Compound; Case; Theory; Remark; Minimum stable defect charge q [e]
monoclinic ZrO2; substitutional Cl impurity at the O site neighboring the Zr vacancy; HSE06; "Cl_O–v_Zr can rearrange into a lower defect; shallow levels aren't counted"; -3